crystal; symmetry; system; theory; remark; result; expt.
Hf2Ti3Zn3; Pmmm; -; DFT-r2SCAN; -; "log moment slope with log volume 2.26; hydrostatic bulk modulus 105 GPa"; -
MgPdF6; P-31c; -; DFT-HSE06; -; calculated band gap 4.09 eV; -
Na2Sr2ZnHgBi2; P-4m2; 1 + 1 superlattice; DFT-HSE06; -; mean electron effective mass 0.18 electron masses; -
MoTe2 (molybdenum ditelluride); P63/mmc; -; derived from AMSET without the carriers' screening of phonons (r²SCAN's bands fitted to HSE06's, with spin-orbit coupling), and from the phonons' Boltzmann equation (r²SCAN+rVV10); -; peak figure of merit with holes at 600 K for the lattice scaled from 300 K 0.58; -
Ca3WO6; R-3; interstitial O, in the growth that favours it most; r²SCAN with HSE06 band edges; further charges may be stable; formation energy with Fermi level in mid gap 2.20 eV; -
Mn5FeCo4; P4/mmm; -; DFT-r2SCAN; -; "elastic constant (C11) 270 GPa; elastic constant (C12) 125 GPa; elastic constant (C13) 120 GPa; elastic constant (C33) 258 GPa; elastic constant (C44) 115 GPa; elastic constant (C66) 127 GPa"; -
Pt3Ag; P-6m2; -; WC; -; "density of states within about 0.2 eV of the Fermi level 1.158 states/eV per atom; mean Fermi velocity 4.056 10⁵ m/s"; -
MgTa2(P2O7)3; P21/c; -; DFT-r2SCAN; -; "electron density of states mass 6.3 m_e; effective density of conduction states at 300 K 3.9e+20 per cm³; distance to the next conduction band 0.00 eV; hole mass 7.2 m_e; hole density of states mass 11 m_e; effective density of valence states at 300 K 8.9e+20 per cm³"; -
monoclinic As2Se3; P21/c; temperature: 300; HSE06+D3; -; "lattice thermal conductivity in its best direction at 300 K by the Boltzmann equation in HSE06 3.52 W/(m K); mean lattice thermal conductivity with one isotope of each element at 300 K by the Boltzmann equation in HSE06 2.25 W/(m K); share of the heat-carrying phonons' scattering that is by four-phonon collisions at 300 K by the Boltzmann equation in HSE06 7.4 %; free path beyond which half of the heat is carried at 300 K by the Boltzmann equation in HSE06 18.8 nm; lattice thermal conductivity along a at 300 K by the Boltzmann equation in HSE06 2.17 W/(m K); lattice thermal conductivity along b at 300 K by the Boltzmann equation in HSE06 0.95 W/(m K)"; As2Se3 (amorphous): thermal conductivity = 0.205 W/(m K)
MgGaBi2; P4/mmm; -; r²SCAN+rVV10; -; "quadrupole coupling size (Ga) 6.68 MHz; highest NQR line (Ga) 3.34 MHz; field gradient Vzz (Bi) 26.7 ×10²¹ V/m²; field gradient's asymmetry (Bi) 0.00; quadrupole coupling size (Bi) 273 MHz; highest NQR line (Bi) 45.4 MHz"; -
CaIr2Zn5; Immm; -; DFT-r2SCAN; -; "field gradient Vzz (Ca) 4.57 ×10²¹ V/m²; field gradient's asymmetry (Ca) 0.13; quadrupole coupling size (Ca) 4.51 MHz; highest NQR line (Ca) 0.964 MHz"; -
NaLiH4O2BrI; Pm; at 4 GPa; PBEsol+D3(BJ); -; volume 12.6 Å³ per atom; -
T′-lanthanum cuprate; I4/mmm; -; DFT-r2SCAN; -; "energy above hull 0.0 meV/atom; cohesive energy 6.18 eV/atom; density 6.69 g/cm³"; La2CuO4 (Cmce): density = 7.03 g/cm³ (single crystal, annealed in N2)
(O2)ZrF5; Cmmm; -; r²SCAN+rVV10; -; "hole mass within layers 1.8 m_e; hole density of states mass 3.2 m_e; effective density of valence states at 300 K 1.4e+20 per cm³; distance to the next valence band of its spin 0.18 eV; distance to the valence top of the other spin 0.05 eV"; -
LaInxSc1−xO3 (x = 0.875); Pnma; random solid solution; DFT-r2SCAN; -; formation energy -2.93 eV per atom; -
KYC8O8; P4/mcc; -; DFT-r2SCAN; -; "nearest neighbours (C–O) 1.25 Å; nearest neighbours (Y–O) 2.37 Å; nearest neighbours (K–O) 2.86 Å"; -